Calculated properties

At the optPBE-vdW level, the (11-20) surface of KBrF6 [R-3m] (7.7 Å film) shows a CBM depth below vacuum of 4.34 eV.

According to DFT-LDA, monoclinic Hf$_{2}$TiSSe$_{5}$ [No. 8] has a DOS near E$_{F}$ (about ±0.2 eV) of 0.142 states/eV per atom.